DFT results

Within PBEsol, orthorhombic IrWO5 (space group Amm2) is found to have a unit cell volume (14 atoms) of 180.7 Å³.

rhombohedral ScLa2AlO6 (space group R3) was studied in r2SCAN, where its unit cell volume (hexagonal axes, Z = 3) equals 400.7 Å³.

Within r2SCAN, monoclinic Li8Ta8OS15 (space group Cm) is found to have a unit cell volume (Z = 2) of 983.7 Å³.

Within LDA, cubic LiYPtSi (space group F-43m) is found to have a unit cell volume (16 atoms) of 254.4 Å³.

Within LDA, orthorhombic Y2ScNiCu2Al3 (space group Amm2) is found to have a unit cell volume (18 atoms) of 307.0 Å³.

monoclinic YC7 (space group C2/m) was studied in r2SCAN, where its unit cell volume equals 329.6 Å³ and its number of atoms in the cell equals 32.

orthorhombic NbAgIn (space group Cmcm) was studied in PBEsol, where its unit cell volume equals 220.5 Å³ and its number of formula units Z equals 4.

Within PET-OMat-S (machine-learned potential), cubic MgScCo4 (space group F-43m) is found to have a unit cell volume of 323.4 Å³ and a number of atoms in the cell of 24.